Simulation summary

trigonal Mg1 S1 Se1 Zn1 (space group P3m1, no. 156), (112̄0) facet; r2SCAN; adsorption energy of whole H2 in r2SCAN -0.14 eV